MgHfSe3 in Cmc21 | r2SCAN+rVV10 | cell volume V (Z = 4) 488.6 Å³
CdGeSbP in Cc | r2SCAN+rVV10 | cell volume V (Z = 4) 420.5 Å³